Calculated properties

Mg₄Pd₅In (space group #123) was studied in r2SCAN meta-GGA, where its imaginary dielectric function ε2 (interband only) at 3 eV equals 6.2 and its imaginary dielectric function ε2 (interband only) at 5 eV equals 4.9.
Ca2ScNbO6 (space group P21/c) (at 300 K) was studied in r2SCAN meta-GGA, where its grain-interior phonon thermal conductivity parallel to a at 100 nm grain size equals 3.8 W/m·K, its grain-interior phonon thermal conductivity parallel to b at 100 nm grain size equals 3.7 W/m·K and its lattice contribution to the thermal conductivity along c within one grain of size 100 nm equals 4.0 W/m·K.